## Co1 Fe2 (Fd-3m)
optB86b-vdW results
remark: another spin order may be lower
net moment: 5.34 μB per formula unit

## antiperovskite Li3HSe
r2SCAN meta-GGA results
net moment per formula unit: 0.00 μB

## Ba2AgPS (P63/mmc)
BEEF-vdW results
net magnetic moment per formula unit: 0.00 μB

## kotoite-type trinickel diborate
DFT-LDA results
remark: in its own antiferromagnetic order
total spin moment: 0.00 μB per formula unit

## BaMnWO6 (P312)
PBEsol+U results
magnetic moment per formula unit: 3.00 μB

## Y2Sc4Sn3O2 (I4/mmm)
r2SCAN meta-GGA results
magnetic moment: 0.59 μB per formula unit

## K2V2HCl5 (Amm2)
r2SCAN+rVV10 results
total magnetic moment: 0.00 μB per formula unit

## Cs2 O12 U1 W3 (P2/m)
r2SCAN+U results
net magnetic moment: 1.00 μB/formula unit

## zircon-type scandium(III) phosphate (I4_1/amd)
HSE06 hybrid DFT results
net moment per formula unit: 0.00 μB

## Be1 Cu1 Se2 (I-42d)
r2SCAN meta-GGA results
remark: the magnetic order is undecided
total spin moment per formula unit: 0.30 μB

## Cs1 S4 Sb2 (P-1)
r2SCAN meta-GGA results
net moment: 0.00 μB/formula unit

## Fe5 Pd1 (P2/m)
DFT (PBEsol) results
remark: another spin order may be lower
magnetic moment: 13.40 μB/formula unit

## Lu7AgGe4O20 (P1)
r2SCAN meta-GGA results
total magnetic moment: 0.00 μB per formula unit

## Ti4MoB2HTe (I4/mcm)
r2SCAN meta-GGA results
magnetic moment per formula unit: 0.00 μB

## B1 Ni1 V1 (F-43m)
r2SCAN meta-GGA results
remark: the magnetic order is undecided
total magnetic moment: 0.20 μB/formula unit

## Cl9 Eu1 (P1)
r2SCAN+rVV10 results
remark: the magnetic order is undecided
net moment: 6.0 μB/formula unit

## L10 NiFe (P4/mmm)
DFT-LDA results
magnetic moment: 3.28 μB/formula unit

## ThVO4F (Cmce)
r2SCAN meta-GGA results
net moment: 0.00 μB/formula unit

## ZrIrSi (Pnma)
DFT-LDA results
total magnetic moment: 0.00 μB/formula unit

## chromic chloride (P6_3/mcm)
r2SCAN+rVV10 results
total spin moment: 0.00 μB per formula unit

## Ga3 Ge1 Mg1 (P4/nmm)
r2SCAN meta-GGA results
net moment: 0.00 μB/formula unit

## Ac2(AsO3)(AsO4) (Pm)
r2SCAN meta-GGA results
net magnetic moment per formula unit: 0.00 μB

## cobalt(II) pyrovanadate (P2_1/c)
r2SCAN+U results
total magnetic moment: 0.00 μB/formula unit

## Au3 H7 Li2 V8 (I-4m2)
DFT (PBEsol) results
remark: the magnetic order is undecided
magnetic moment: 0.00 μB/formula unit

## MnPtFe10 (P1)
r2SCAN meta-GGA results
remark: another spin order may be lower
net magnetic moment: 29.94 μB/formula unit

## chalcopyrite silver gallium ditelluride
HSE06 hybrid DFT results
total magnetic moment: 0.00 μB per formula unit

## La2RuMnO6 (Fm-3m)
TPSS results
remark: another spin order may be lower
magnetic moment per formula unit: 3.88 μB

## CaBe2Ge2-type LaNi2As2
DFT (PBE) results
total spin moment: 0.00 μB per formula unit

## Al15 Ge16 O48 Sb1 (P312)
r2SCAN meta-GGA results
total spin moment: 0.00 μB/formula unit

## K2NpTiO6 (Fm-3m)
r2SCAN meta-GGA results
net moment: 0.00 μB per formula unit

## Cs3NaCr2Br9 (P-3m1)
r2SCAN+U+rVV10 results
magnetic moment per formula unit: 7.00 μB

## Co2 Pd1 Pt1 (P4/mmm)
r2SCAN meta-GGA results
net magnetic moment: 5.01 μB/formula unit